First-principles data

K5AgO2Te (#123) was studied in AK13 (remark: doubtful), where its mh* (harmonic average over directions) equals 3.544 m_0.